Simulation summary

## MnNbO₄ [Cc]
r²SCAN+U results
unit cell volume (72 atoms): 808.6 Å³

## CePt₅ [P6/mmm]
r²SCAN results
unit cell volume: 110.6 Å³
number of atoms in the cell: 6

## MgAgZn₂ [I4̄m2]
GGA-PBEsol results
unit cell volume: 126.5 Å³
number of atoms in the cell: 8

## Mn(NH3)2Cl2 [C2/m]
r²SCAN+U+rVV10 results
unit cell volume (Z = 2): 247.7 Å³
volume per atom: 11.26 Å³

## In₃NAs₂ [Imm2]
GGA-PBEsol results
unit cell volume (12 atoms): 278.4 Å³
volume per atom: 23.20 Å³

## NaNCO [R3m]
GGA-PBEsol results
unit cell volume (hexagonal axes, Z = 3): 170.2 Å³

## NiPdGe2 [Pmn21]
GGA-PBEsol results
unit cell volume (Z = 2): 116.3 Å³

## hexagonal InGaO3 [P63/mmc]
GGA-PBE results
unit cell volume: 119.8 Å³
number of formula units Z: 2
volume per atom: 11.98 Å³

## YAlSi₂ [P3̄m1]
HISS results
unit cell volume (Z = 2): 155.2 Å³
volume per atom: 19.40 Å³

## Y2Li2MgSn [P-6m2]
PET-OMat-S (machine-learned potential) results
unit cell volume (6 atoms): 146.1 Å³
volume per atom: 24.35 Å³

## TiVMo₂N₄ [P6̄m2]
PET-MAD-S 1.6 (machine-learned potential) results
unit cell volume: 152.7 Å³
number of formula units Z: 2

## niningerite (magnesium sulphide)
GGA-PBEsol results
unit cell volume: 138.8 Å³
number of formula units Z: 4